{"formula": "WSSe", "case": "free-standing 2D crystal, two monolayers stacked with a 180° twist, sulfur above selenium", "xc": "MACE-MPA-0+D3(BJ) (machine-learned potential)", "binding energy per unit area between the two layers [J m⁻²]": 0.344}
{"formula": "Cs2Sn3S6", "sg": "C2/m", "xc": "r2SCAN", "density [g cm⁻³]": 4.11, "formation energy with respect to competing phases [meV per atom]": 73, "cohesive energy of the solid [eV per atom]": 3.41}
{"formula": "Nb", "sg": "Im-3m", "xc": "LDA", "near-Fermi-level density of states (DOS, window half-width ≈ 0.2 eV) [states/eV per atom]": 1.538, "average Fermi velocity [10⁵ m/s]": 5.551}
{"formula": "Ca3GaAs3", "sg": "Pnma", "experiment": "density = 4.02 g/cm³ (orthorhombic, calculated from X-ray cell)", "xc": "r2SCAN+rVV10", "density [g cm⁻³]": 4.06, "formation energy with respect to competing phases [meV per atom]": -21, "cohesive energy of the solid [eV per atom]": 3.90}